Computed values

## Cs3HClF in P2_1/m, monoclinic
r2SCAN with spin–orbit coupling results
r²SCAN bandgap including SOC: 3.69 eV

## FeCo3Ir in C2/m
DFT-r2SCAN results
Fermi-level DOS including spin-orbit effects: 0.71 per eV per atom
E_coh with spin-orbit coupling: 4.98 eV atom⁻¹

## NdTlS2 in R-3m, rhombohedral, Nd antisite on the Tl site (Nd_Tl), in the growth that favours it most
r2SCAN+rVV10 with HSE06 band edges results
remark: further charges may be stable
formation energy E_f of the defect with charge +2 for a Fermi level at the top of the valence band: -0.77 eV
formation energy E_f of the defect with charge +1 for a Fermi level at the top of the valence band: 1.29 eV
formation energy E_f of the defect with charge 0 for a Fermi level at the top of the valence band: 3.43 eV

## PdCa3Ba, (10-10)-oriented film, about 14 Å thick (on the ordered crystal's own axes), with Sr for the outermost Ba
DFT-PBEsol results
density of states N(E) averaged over approximately EF ± 0.2 eV: 0.828 states/eV per atom

## Zn4OF6 in P4_2/nmc, tetragonal
DFT-r2SCAN results
magnitude of CQ(O): 0.669 MHz
maximum oxygen nuclear quadrupole resonance (NQR) frequency: 0.201 MHz

## ZnCa in Pm-3m, cubic
DFT-HSE06 results
density of states N(E) averaged over approximately EF ± 0.2 eV: 0.611 states/eV per atom
average vF: 7.434 10⁵ m/s
polycrystalline shear modulus in the Voigt-Reuss-Hill approximation: 23.44 GPa
Young's modulus (Voigt–Reuss–Hill average): 56.47 GPa
second-order elastic constant C11: 52.84 GPa
second-order elastic constant C12: 21.41 GPa

## Al2Ni4La2Ca in C2/m, monoclinic
DFT-r2SCAN results
elastic tensor component C11: 100 GPa
elastic tensor component C12: 56.3 GPa
elastic tensor component C13: 58.0 GPa
elastic tensor component C22: 132 GPa
elastic tensor component C23: 59.3 GPa
elastic tensor component C33: 119 GPa

## CrMn in P4/nmm, tetragonal, 2 + 2 superlattice
MACE-MPA-0 (machine-learned potential) results
atomic volume: 11.7 Å^3/atom

## Pd8Fe2As in C2/m, monoclinic
DFT-r2SCAN results
magnetic moment: 0.76 μB/atom

## Ba2ZrGeO6 in Fm-3m, holes
r2SCAN with spin–orbit coupling results
maximum power factor divided by relaxation time at 300 K: 36 ×10¹⁰ W/(m K² s)
maximum power factor divided by relaxation time at 600 K: 64 ×10¹⁰ W/(m K² s)
maximum power factor divided by relaxation time at 900 K: 77 ×10¹⁰ W/(m K² s)

## ZnCd2MgTe4 in I-4, tetragonal
DFT-HSE06 results
calculated electronic band gap: 2.14 eV

## cubic Y2O3, Hf substituting for Y complexed with an O vacancy (Hf_Y–V_O)
PBE0 results
association energy for (Hf_Y–V_O) (q = +3) from Hf_Y (q = +1) + V_O (q = +2) (> 0 is attractive): -0.45 eV
association energy for (Hf_Y–V_O) (q = +2) from Hf_Y (q = +1) + V_O (q = +1) (> 0 is attractive): -0.29 eV
association energy for (Hf_Y–V_O) (q = +1) from Hf_Y (q = +1) + V_O (q = 0) (> 0 is attractive): 0.10 eV
association energy for (Hf_Y–V_O) (q = 0) from Hf_Y (q = 0) + V_O (q = 0) (> 0 is attractive): 0.23 eV
association energy for (Hf_Y–V_O) (q = -1) from Hf_Y (q = 0) + V_O (q = -1) (> 0 is attractive): 0.28 eV
association energy for (Hf_Y–V_O) (q = -2) from Hf_Y (q = -1) + V_O (q = -1) (> 0 is attractive): 0.19 eV

## Al2Mg2BaN4 in Cm, monoclinic, at 600 K
DFT-r2SCAN results
phonon frequency below which 50% of the heat is carried: 76 cm^-1
phonon frequency below which 90% of the heat is carried: 363 cm^-1

## PtCuPd4Fe2 in Cmmm, orthorhombic
EAM (force field) results
softest optical mode frequency at q = 0 (negative if unstable): 59.57 cm^-1

## ZnCuLuAs2 in P3m1, trigonal
DFT-PBEsol results
heat of formation: -0.61 eV atom⁻¹

## EuBa2O4 in I4/mmm, tetragonal
DFT-r2SCAN results
imaginary part of the interband dielectric function at 3 eV: 0.42
imaginary part of the interband dielectric function at 5 eV: 0.38

## Ag2CdSiO4 in I-4
DFT-r2SCAN results
remark: without LO-TO splitting
highest phonon wavenumber at q = 0 (without LO–TO splitting): 862 cm^-1

## Fe3Al2Si in P-3m1
DFT-r2SCAN results
theoretical density: 6.17 g/cm3

## Sn2SeS in P21/m, at 300 K
r2SCAN+rVV10 results
median group velocity of heat-carrying phonons along the direction of highest thermal conductivity: 1.3 km s⁻¹
median relaxation time of heat-carrying phonons along the highest-κ direction: 7.4 ps

## tellurium occupying the germanium site at the interface of GaAs grown on (110)-oriented germanium, 1.46×10¹⁴ per cm²
DFT-HSE06 results
interface segregation energy E_seg with respect to bulk Ge: -0.30 eV

## Ag3Ge in P6_3/mmc, hexagonal
r2SCAN+rVV10 results
remark: doubtful: it includes the strain energy of another functional's geometry
heat of formation: 0.12 eV atom⁻¹

## amorphous Si67La19Al14 oxide
r2SCAN+rVV10 results
remark: a learned potential made the glass
density (d): 3.214 g/cm3
tensile modulus: 71.7 GPa
cation coordination number (mean): 4.56
average bond length: 1.904 Å
formation energy: -3.17 eV atom⁻¹

## Nb6SbTe in Pm-3, cubic
DFT-r2SCAN results
atomic volume: 18.3 Å^3/atom

## RbK2P in Fm-3m
r2SCAN+rVV10 results
heat of formation: -0.34 eV atom⁻¹